Calculated properties

DFT-HSE06 run on Mo9In2Ag2Se11 [#15] finished: magnetic moment per formula unit = 0.00 μB
DFT-r2SCAN run on Li2MgFeSi5O13 [P-1] (remark: the magnetic order is undecided) finished: magnetic moment per formula unit = 0.00 μB